First-principles data

Within r²SCAN with HSE06 band edges, the point defect Hf_Sr in cubic SrTiO3 (#221) (under the most favorable growth conditions for the defect) (remark: further charges may be stable; The perfect crystal gains by a distortion that a defect or a carrier set off in another calculation, so it is probably unstable at 0 K, and these numbers are for the undistorted form) is found to have an E_form at the VBM (q = +2) of -5.30 eV, an E_form at the VBM (q = +1) of -1.97 eV and an E_form at the VBM (q = 0) of 1.36 eV.
Within r²SCAN with HSE06 band edges, the point defect P_Ta in anosovite-type Ta3N5 (8f (0, 0.13, 0.56), at equilibrium with the competing phases the host would decompose into) is found to have an E_form at the VBM (q = 0) of 2.35 eV, an E_form at the VBM (q = -1) of 4.93 eV and an E_form at the VBM (q = -2) of 7.15 eV.
Within r²SCAN with HSE06 band edges, the point defect Vac_Bi in LaBiCu2O2S2 (#99) (under the most favorable growth conditions for the defect) (remark: further charges may be stable) is found to have an E_form at the VBM (q = -3) of 4.52 eV.
The point defect Vac_O in LaY3O6 (#5) (4c site (0.11, 0.4, 0.7), most favorable growth conditions for this defect) was studied in r²SCAN with HSE06 band edges (remark: further charges may be stable), where its E_form at the VBM (q = +2) equals -6.31 eV, its E_form at the VBM (q = +1) equals -3.33 eV and its E_form at the VBM (q = 0) equals 0.74 eV.
As on P's site in RuP3 (P-1) (site 2i at 0.33 0.08 0.32, in the growth that favours it most) was studied in r²SCAN with HSE06 band edges, where its E_form at the VBM (q = 0) equals 0.05 eV and its E_form at the VBM (q = -2) equals 4.02 eV.
Within r²SCAN with HSE06 band edges, the point defect Pm_Zr in Zr(PO4)F (#15) (under the most favorable growth conditions for the defect) (remark: further charges may be stable) is found to have an E_form at the VBM (q = 0) of 2.66 eV and an E_form at the VBM (q = -1) of 4.46 eV.
Within r²SCAN+rVV10 with HSE06 band edges, the point defect Br_i in BaThBr6 (#51) (under the most favorable growth conditions for the defect) is found to have an E_form at the VBM (q = +1) of 1.22 eV, an E_form at the VBM (q = 0) of 2.57 eV and an E_form at the VBM (q = -1) of 3.93 eV.
Li on Be's site in Hg2BeTe3 (Cmc21) (in the growth that favours it most) was studied in r²SCAN+rVV10 with HSE06 band edges, where its E_form at the VBM (q = 0) equals 0.76 eV and its E_form at the VBM (q = -1) equals 0.78 eV.
Within r²SCAN with HSE06 band edges, N on S's site in CaZnOS (P63mc) (in the growth that favours it most) is found to have an E_form at the VBM (q = 0) of 2.61 eV and an E_form at the VBM (q = -1) of 3.75 eV.
Within r²SCAN with HSE06 band edges, the point defect F_O in Ca2Al2O5 (#46) (8c site (0.01, 0.75, 0.24), most favorable growth conditions for this defect) is found to have an E_form at the VBM (q = +1) of -2.78 eV.
Within r²SCAN with HSE06 band edges, the point defect Rh_Zn in ZnInGaO4 (#160) (under the most favorable growth conditions for the defect) (remark: further charges may be stable) is found to have an E_form at the VBM (q = +3) of -2.86 eV, an E_form at the VBM (q = +2) of -2.03 eV, an E_form at the VBM (q = +1) of -0.62 eV, an E_form at the VBM (q = 0) of 2.36 eV and an E_form at the VBM (q = -1) of 6.13 eV.
The point defect Zn_Ba in Ba2ZnSb2 (#72) (under the most favorable growth conditions for the defect) was studied in r²SCAN+rVV10 with HSE06 band edges, where its E_form at the VBM (q = +2) equals 2.14 eV, its E_form at the VBM (q = 0) equals 1.78 eV, its E_form at the VBM (q = -1) equals 2.53 eV and its E_form at the VBM (q = -2) equals 2.56 eV.
P on S's site in ZrS2 (P63mc) (site 2b at 1/3 2/3 0.38, in the growth that favours it most) was studied in r²SCAN+rVV10 with HSE06 band edges, where its E_form at the VBM (q = +1) equals 1.70 eV, its E_form at the VBM (q = 0) equals 2.07 eV and its E_form at the VBM (q = -1) equals 2.69 eV.
Within r²SCAN with HSE06 band edges, the point defect La_Ca in diopside (CaMgSi2O6) (#15) (under the most favorable growth conditions for the defect) (remark: further charges may be stable) is found to have an E_form at the VBM (q = +1) of -3.86 eV.
Within r²SCAN+rVV10 with HSE06 band edges, interstitial Ga in InGaAs2 (I-42d) (in the growth that favours it most) (remark: further charges may be stable) is found to have an E_form at the VBM (q = +2) of 1.86 eV, an E_form at the VBM (q = +1) of 1.78 eV and an E_form at the VBM (q = 0) of 2.63 eV.
The point defect Vac_Pt in Ca2PtSnO6 (#14) (under the most favorable growth conditions for the defect) was studied in r²SCAN with HSE06 band edges (remark: further charges may be stable), where its E_form at the VBM (q = +2) equals 6.46 eV, its E_form at the VBM (q = +1) equals 7.22 eV, its E_form at the VBM (q = 0) equals 6.99 eV, its E_form at the VBM (q = -2) equals 9.06 eV, its E_form at the VBM (q = -3) equals 9.50 eV and its E_form at the VBM (q = -4) equals 10.63 eV.
N on O's site in CaSc2O4 (Cmcm) (site 4a at 0 0 0, in the growth that favours it most) was studied in r²SCAN with HSE06 band edges (remark: further charges may be stable), where its E_form at the VBM (q = 0) equals 2.01 eV and its E_form at the VBM (q = -1) equals 3.82 eV.
Within r²SCAN with HSE06 band edges, interstitial H in Mg3SeS2 (Immm) (in the growth that favours it most) is found to have an E_form at the VBM (q = +1) of 0.50 eV and an E_form at the VBM (q = -1) of 5.48 eV.
Within r²SCAN with HSE06 band edges, the point defect Si_N in AlN (under the most favorable growth conditions for the defect) (remark: further charges may be stable) is found to have an E_form at the VBM (q = +2) of 1.81 eV, an E_form at the VBM (q = +1) of 3.59 eV, an E_form at the VBM (q = 0) of 6.01 eV and an E_form at the VBM (q = -1) of 9.09 eV.
Within r²SCAN+rVV10 with HSE06 band edges, the point defect Br_Se in 1T-HfSe2 (under the most favorable growth conditions for the defect) (remark: further charges may be stable) is found to have an E_form at the VBM (q = +1) of -0.94 eV and an E_form at the VBM (q = 0) of 0.20 eV.
Within r²SCAN with HSE06 band edges, the point defect Vac_Zn in MgZn3O4 (#8) (under growth conditions most conducive to the defect, on the 2a site at (0.5, 0, 0.49)) (remark: further charges may be stable) is found to have an E_form at the VBM (q = +3) of 4.22 eV, an E_form at the VBM (q = +2) of 3.88 eV, an E_form at the VBM (q = +1) of 4.55 eV, an E_form at the VBM (q = 0) of 5.11 eV, an E_form at the VBM (q = -1) of 5.29 eV and an E_form at the VBM (q = -2) of 7.11 eV.
Within r²SCAN with HSE06 band edges, the point defect Te_Se in CuAlTeSe (#9) (under the most favorable growth conditions for the defect) is found to have an E_form at the VBM (q = 0) of 0.06 eV, an E_form at the VBM (q = -1) of 2.72 eV and an E_form at the VBM (q = -2) of 4.61 eV.
The point defect C_Bi in SrMg2Bi2 (#164) (under the most favorable growth conditions for the defect) was studied in r²SCAN+rVV10 with HSE06 band edges, where its E_form at the VBM (q = 0) equals 2.91 eV and its E_form at the VBM (q = -1) equals 2.93 eV.
The point defect Mg_Al in mullite-type Bi2Al4O9 (4e position (0, 0, 0.26), grown under conditions most conducive to this defect) was studied in r²SCAN with HSE06 band edges (remark: further charges may be stable), where its E_form at the VBM (q = 0) equals 1.37 eV and its E_form at the VBM (q = -1) equals 2.53 eV.